Computed values

| Formula | Symmetry | Theory | Remark | Bulk/shear modulus ratio | Longitudinal sound velocity [km/s] | Shear-wave speed cs [km/s] | vm [km/s] | Debye temperature TD [K] | Minimum phonon thermal conductivity [W/(m·K)] |
|---|---|---|---|---|---|---|---|---|---|
| HfBa₂As₃ | No. 63 | r2SCAN+rVV10 | metallic, and in good metals electrons carry most of the heat | 1.95 | 3.54 | 1.95 | 2.18 | 209 | 0.43 |
| Bi₃YS₆ | No. 11 | r2SCAN+rVV10 | - | 2.55 | 3.47 | 1.76 | 1.97 | 201 | 0.45 |
| Pt₃RuY₄ | No. 123 | r2SCAN | metallic, and in good metals electrons carry most of the heat | 2.65 | 4.17 | 2.09 | 2.35 | 255 | 0.62 |
| In₉Ir₂Sr | No. 191 | r2SCAN | metallic, and in good metals electrons carry most of the heat | 2.20 | 3.60 | 1.92 | 2.14 | 219 | 0.49 |